crystal	space group	case	functional	median free path of the heat carriers [nm]	median heat-carrier speed [km s⁻¹]	thermal-conductivity-weighted median phonon lifetime [ps]
Cr₃MnCu₂Se₈	No. 166	300 K	r²SCAN	94	2.2	36
wolframite nickel tungsten oxide	-	300 K	r2SCAN+U	38	2.8	12